At the MACE-MPA-0 (machine-learned potential) level, a two-dimensional crystal of Zr4Se4Te3S (remark: doubtful: the cell and its end members may not have kept one structure) shows an enthalpy of mixing from the two-dimensional end members ZrSeTe and ZrSeS of the same structure type of 6.678 meV/atom.